Computed values

formula	space group	functional	wavelength of the reflectance dip [nm]	reflectance at the dip [%]
tetragonal lanthanum manganese nickel carbide (LaMnNiC2)	I-4m2	r2SCAN meta-GGA	580	47